First-principles data

Crystal; Space group; Functional; Mean atomic volume [Å³/atom]
RbBiIn2I6; R3; HSE06; 50.2